Computed values

At the r2SCAN level, Ag4CuF6 (P4/mnc) shows a net magnetic moment of 0.09 μB per atom.
According to r2SCAN, Ti2V2Mo5 (P1) has a net magnetic moment of 0.00 μB per atom.
According to HSE06, KCN3 (P1) has a net magnetic moment of 0.00 μB per atom.
At the r²SCAN-L level, RuFeIr4 (Pmmm) shows a net magnetic moment of 0.38 μB per atom.
According to r2SCAN, VNiIr6 (Fmmm) has a net magnetic moment of 0.00 μB per atom.
According to r2SCAN, LuWN3 (P2_1/m) has a net magnetic moment of 0.00 μB per atom.
At the r2SCAN level, Zr4Fe6AlSi (P-3m1) shows a net magnetic moment of 0.00 μB per atom.
According to r²SCAN+rVV10, Li2BaP2 (I4/mmm) has a net magnetic moment of 0.00 μB per atom.
According to WC, Fe13Ga3 (Amm2) (external pressure of 10 GPa) has a net magnetic moment of 1.74 μB per atom.
At the r2SCAN level, Cs2Cu3ZnF12 (R-3m) shows a net magnetic moment of 0.09 μB per atom.
At the r2SCAN level, MnCuAu14 (Amm2) shows a net magnetic moment of 0.00 μB per atom.
According to r2SCAN, LaPrAl2O6 (Pmma) (remark: 4f moments left out) has a net magnetic moment of 0.00 μB per atom.
At the r²SCAN+U level, Cu2NiO4 (C2/c) shows a net magnetic moment of 0.00 μB per atom.
According to r²SCAN+U, BaCaMnF7 (P2_1/c) has a net magnetic moment of 0.00 μB per atom.
At the r²SCAN+rVV10 level, ZnIn6SiAs2Se9 (P3m1) shows a net magnetic moment of 0.00 μB per atom.
According to r2SCAN, GeS3 (P2_12_12_1) has a net magnetic moment of 0.00 μB per atom.
At the r2SCAN level, NiRhSn4 (I422) shows a net magnetic moment of 0.00 μB per atom.
At the r2SCAN level, YSc2Ge (P42/n) shows a net magnetic moment of 0.00 μB per atom.
At the r²SCAN+U level, Mg3Ni3Fe2O9 (P31m) shows a net magnetic moment of 0.24 μB per atom.
According to r²SCAN+U, CrNb2O6 (P42/mnm) has a net magnetic moment of 0.00 μB per atom.
According to r2SCAN, CsPbSb (P3m1) has a net magnetic moment of 0.00 μB per atom.
According to r2SCAN, TiMoN2 (R-3m) has a net magnetic moment of 0.00 μB per atom.
According to r2SCAN, Ag7InAl8S16 (I-4) has a net magnetic moment of 0.00 μB per atom.
According to r2SCAN, PuO(CO3) (P6_3/mmc) has a net magnetic moment of 0.00 μB per atom.
At the r2SCAN level, AgIn5Hf2(BO3)8 (P-1) shows a net magnetic moment of 0.00 μB per atom.
According to r²SCAN+rVV10, RbBa2NpS5 (Immm) has a net magnetic moment of 0.00 μB per atom.
At the PBEsol level, Pd2HfIn (Fm-3m) shows a net magnetic moment of 0.00 μB per atom.
According to r²SCAN+U, K2FeP2O6 (C2/m) has a net magnetic moment of 0.00 μB per atom.
At the r2SCAN level, MoMnFeAl (P4mm) shows a net magnetic moment of 0.00 μB per atom.
At the r2SCAN level, magnesium antimonate (P4_2/mnm) shows a net magnetic moment of 0.00 μB per atom.
At the HSE12 level, FeCo2PtN (P4/mmm) shows a net magnetic moment of 1.45 μB per atom.
According to PBEsol, the (100) surface of SmCu2Sn2 (P4/nmm) (6.6 Å thick film) has a net magnetic moment of 1.16 μB per atom.